r²SCAN predicts that SnRh2Mg4Ge in P-6m2 has a L* (CIELAB colour) of 78, an a* of 1, a b* (CIELAB color) of 9 and a chroma in the CIE L*a*b* colour space of 9.
an optimally tuned hybrid (PBE-based) gives Sr2TeF2 in I4/mmm a tuned short-range exact-exchange mixing parameter of 36.7 % and a Wannier function spread (tuning orbital) of 3.60 Å².
RPA gives transjordanite (dinickel phosphide) (r2SCAN-optimized structure) a cohesive energy of 4.36 eV per atom.
MACE-MPA-0 (machine-learned potential) gives InTi5 in P-62m a minimum optical phonon frequency ω_min at the Γ point (imaginary modes negative) of 71.53 cm^-1.